DFT results

VASP (RPBE) run on −0.8% strained Pd/Ir(111) finished: εd − EF = -2.05 eV, lowest exchange energy Eex with the second layer = 0.57 eV, deviation of OH above the scaling line = 0.06 eV, η_ORR = 0.674 V
RPBE run on Rh/Ir/Pt(111) finished: εd − EF = -1.82 eV, lowest exchange energy Eex with the second layer = 0.06 eV, deviation of OH above the scaling line = -0.14 eV
VASP (RPBE) run on −1.3% strained Pt/Pd(111) finished: εd − EF = -1.94 eV, lowest exchange energy Eex with the second layer = 0.03 eV, deviation of OH above the scaling line = 0.31 eV, η_ORR = 0.537 V
RPBE run on +2% strained Rh/Ir(111) finished: εd − EF = -1.70 eV, lowest exchange energy Eex with the second layer = 0.14 eV, deviation of OH above the scaling line = -0.01 eV